Calculated properties

crystal & symmetry & theory & remark & result \\
\hline
Ti-V-Ir compound Ti5VIr2 & P-4m2 & r2SCAN meta-GGA & - & Curie Weiss temperature -23 K \\
C20H16CoN6O10 & P-1 & r²SCAN+rVV10 & - & Curie Weiss temperature -0.37 K \\
cesium rubidium vanadium chloride CsRb2VCl6 & P2_1/m & r²SCAN+U+rVV10 & - & Curie Weiss temperature -0.97 K \\
titanium cobalt germanide Ti6CoGe2 & P-62m & r2SCAN meta-GGA & With all its spins parallel, the crystal lies 7.2 meV per spin above this order in r2SCAN, which is far less than in the model. So its spins don't follow the model, and none of these values can be relied on & Curie Weiss temperature -164 K \\
mercury manganese telluride Hg2MnTe3 & P3m1 & r2SCAN meta-GGA & - & Curie Weiss temperature -208 K \\
Mn3 O16 Te2 Ti3 & Cm & r²SCAN+U & - & Curie Weiss temperature -47 K \\
lanthanum gadolinium nitride La3GdN4 & P1 & r2SCAN meta-GGA & - & Curie Weiss temperature 6.8 K \\
lanthanum iron carbide LaFeC & C2/m & r2SCAN meta-GGA & - & Curie Weiss temperature -964 K; magnon bandwidth 315 meV; fastest magnon speed 120 km/s; slowest magnon speed 74 km/s \\
Cr-Ru compound CrRu3 & Imm2 & r2SCAN meta-GGA & - & Curie Weiss temperature 660 K \\
Sr2CrTaO6 & I4/m & r²SCAN+U & - & Curie Weiss temperature -127 K \\
Cr5MnSi2 & P-4m2 & r2SCAN meta-GGA & - & Curie Weiss temperature -1810 K \\
manganese iron nitride MnFeN2 & R3m & r2SCAN meta-GGA & - & Curie Weiss temperature -1860 K \\
rubidium sodium tungsten fluoride Rb2NaWF6 & Fm-3m & r²SCAN+U & - & Curie Weiss temperature -1.2 K \\
Co1 Cr1 O8 P2 & P2_1/m & r²SCAN+U & - & Curie Weiss temperature -194 K \\
N1 Ni1 O5 P1 & Pmn2_1 & r²SCAN+U+rVV10 & - & Curie Weiss temperature -7.0 K \\
indium iridium vanadium oxide In7IrVO8 & F-43m & r2SCAN meta-GGA & - & Curie Weiss temperature 1.1 K \\